Computed values

With self-consistent phonons (a learned potential corrected by r2SCAN, on DFT's structure as the potential relaxed it when warm), we obtain for A15 triniobium aluminide (Nb3Al) (space group Pm-3n) (temperature: 77) a S_vib (77 K, SCPH, r2SCAN-corrected MLIP) of 32.0 J/(mol K).